First-principles data

| formula | symmetry | system | method | remark | surface energy [J/m²] |
|---|---|---|---|---|---|
| BaIr | P63/mmc | (11-20) surface, 7.9 Å film | GGA-PBEsol | - | 0.87 |
| Cu2HgSnSeS3 | Cm | (20-1) surface | r²SCAN | - | 0.42 |
| pyrochlore bismuth pyrotitanate | - | (110) face | r²SCAN | perhaps lowered by a distortion | 0.76 |
| Mo6 Na9 O24 Sc1 | R$\bar{3}$ | (10$\bar{1}$1) face | r²SCAN | - | 0.45 |
| Mg2CdZnS4 | Pmn21 | (110) surface | r²SCAN+rVV10 | - | 0.66 |
| MoTc4Si3 | C2/m | (101) surface | r²SCAN | - | 2.31 |
| Ta4Mn5CoAl2 | Amm2 | (113) surface | r²SCAN | - | 2.65 |
| Sc5Ta3B4C6 | P3m1 | (10-16) surface | r²SCAN | - | 2.18 |
| Nb5InC2 | Immm | (011) surface | r²SCAN | - | 2.03 |
| α-VO(TeO3) | P21/c | (010) surface, ending in O over V, Te and O | r²SCAN+U | - | 0.78 |
| Ge5 Ir1 Pd14 Te6 | Cm | (001) face | r²SCAN | - | 0.09 |
| As4 Ge2 Hf3 | Pnma | (121) face | r²SCAN+rVV10 | - | 1.39 |